Simulation summary

Q: What does r2SCAN+U give for Ba2YWO6 (C2/m, no. 12)?
A: The paramagnetic Curie–Weiss temperature is -94 K.

Task: estimate the r2SCAN+rVV10 result for AgRe2O8 (P-1).
Answer: paramagnetic Curie–Weiss temperature 17 K

Q: What does r2SCAN+U give for SrCaNiF6 (P-31c, no. 163)?
A: The paramagnetic Curie–Weiss temperature is -0.11 K.

Task: estimate the r2SCAN result for NiV2S4 (C2/m, no. 12).
Answer: paramagnetic Curie–Weiss temperature 83 K

Q: What does r2SCAN+U give for CuZnGe2O6 (C2/c)?
A: The paramagnetic Curie–Weiss temperature is -5.0 K.

Task: estimate the r2SCAN result for LuCo3B2 (P6/mmm, no. 191).
Answer: paramagnetic Curie–Weiss temperature 74 K

Task: estimate the r2SCAN+U result for Y2NiF8 (C2/m).
Answer: paramagnetic Curie–Weiss temperature -2.4 K

Task: estimate the r2SCAN result for Bi2FeSbO8 (Cmmm, no. 65).
Answer: paramagnetic Curie–Weiss temperature 222 K

Q: What does r2SCAN give for Y6ScZn2 (C2/m, no. 12)?
A: The paramagnetic Curie–Weiss temperature is 84 K.

Task: estimate the r2SCAN+U result for elpasolite Rb2KFeF6.
Answer: paramagnetic Curie–Weiss temperature -1.3 K

Task: estimate the r2SCAN+rVV10 result for Gd2Te3 (Pnma).
Answer: paramagnetic Curie–Weiss temperature -13 K

Task: estimate the r2SCAN+U result for LiMgMoF6 (P-31c, no. 163).
Answer: paramagnetic Curie–Weiss temperature -2.4 K

Task: estimate the r2SCAN+U+rVV10 result for Rb2VI4Cl2 (C2/m, no. 12).
Answer: paramagnetic Curie–Weiss temperature -2.4 K

Task: estimate the r2SCAN+U result for Al2V2O7 (C2/c).
Answer: paramagnetic Curie–Weiss temperature 252 K